Calculated properties

Crystal	Space group	System	Theory	HSE06+SOC band gap of the bands used [eV]
Cu2HgSiTeS3	Cm, #8	-	r2SCAN's bands fitted to HSE06's (with spin-orbit coupling)	1.21
Ba2CuBi	Fm-3m, #225	temperature: 300, bands: hse06, carriers: electrons, doping: 19	r2SCAN's bands fitted to HSE06's (with spin-orbit coupling)	0.36
Ba3AlP3	Cmce, #64	-	r2SCAN's bands fitted to HSE06's (with spin-orbit coupling)	1.34
platinum disulphide (PtS2)	P-3m1, #164	-	r2SCAN's bands fitted to HSE06's (with spin-orbit coupling)	0.77